Formula	Space group	Theory	Intrinsic thermopower at 300 K [μV K⁻¹]	Intrinsic thermopower at 600 K [μV K⁻¹]	Intrinsic thermopower at 900 K [μV K⁻¹]
orthorhombic PbSn<sub>3</sub>Te<sub>4</sub>	No. 65	HSE06 with spin–orbit coupling	32	41	61